First-principles data

crystal; space group; method; remark; result
GaIn2P3; P3m1; PET-OMAD-S (machine-learned potential); -; "elastic tensor component C44 29.55 GPa; Poisson's ratio νH in the Hill approximation 0.289; calculated Vickers hardness (empirical relation) 5.072 GPa; longitudinal sound velocity vl (polycrystalline) 4.964 km s⁻¹; polycrystalline transverse sound velocity 2.705 km s⁻¹; ΘD (elastic) 312.9 K"
Cl6GdLiRb2; Fm-3m; r2SCAN+rVV10; the magnetic order is undecided; "largest local moment 6.94 Bohr magnetons; spontaneous magnetization 0.30 T; energy change from FM to the most stable non-FM ordering 0.0 meV per magnetic atom"
CdPb2S2Se; P-3m1; SCAN; doubtful: it includes the strain energy of another functional's geometry; E_form -0.6 eV/atom
CaO5PbSeTi2; Amm2; PBE; -; hole eff. mass (directional harmonic avg.) 0.580 m0